CO2 (carbon dioxide) (Pbcn, No. 60), under 1.5 GPa pressure by DFT-r2SCAN => mean electron effective mass 0.71 electron masses